First-principles data

Crystal & Symmetry & Theory & Mean Bader basin volume (La) [Å³] & Mean Bader basin volume (Mg) [Å³] & Mean Bader basin volume (Ge) [Å³] \\
\hline
LaMg6Ge2 & P4/mmm & r²SCAN & 24.9 & 16.8 & 38.1 \\